Calculated properties

orthorhombic MgFe5Rh6 (space group Immm) was studied in r2SCAN + spin-orbit coupling, where its hardness parameter κ equals 0.30 and its spin-only magnetisation equals 1.61 T.

Within r2SCAN + spin-orbit coupling, MnPd8Au2 (space group C2/m) is found to have a hardness parameter κ of 1.20, a BH_max limit of 38 kJ/m³ and a spin-only magnetisation of 0.44 T.